NaAc2Cu3O6 (C2/m, no. 12) | r2SCAN+rVV10 | calculated density: 7.78 g/cm³ | atomization energy per atom: 5.24 eV atom⁻¹ | N(EF): 0.14 per eV per atom
MgZn(TeO3)2 (R3, no. 146) | PBE | calculated density: 4.16 g/cm³ | energy above the lowest-energy combination of other phases: 45 meV atom⁻¹ | atomization energy per atom: 4.05 eV atom⁻¹
Co4H (I4/mmm) | r²SCAN | calculated density: 8.69 g/cm³ | energy above the lowest-energy combination of other phases: 83 meV atom⁻¹ | atomization energy per atom: 4.17 eV atom⁻¹ | N(EF): 0.74 per eV per atom
CsCaMoF5 (Pmmm, no. 47) | r2SCAN+U | calculated density: 3.51 g/cm³ | energy above the lowest-energy combination of other phases: 192 meV atom⁻¹
BaFeO3 (C2/m, no. 12) | r2SCAN+U | calculated density: 5.96 g/cm³ | energy above the lowest-energy combination of other phases: 87 meV atom⁻¹ [measured: BaFeO3 (perovskite type): density 6.303 g/cm³ (X-ray cell volume)]
Na2MgSn (P63/mmc) | r2SCAN+rVV10 | calculated density: 2.88 g/cm³ | energy above the lowest-energy combination of other phases: -35 meV atom⁻¹ | atomization energy per atom: 2.17 eV atom⁻¹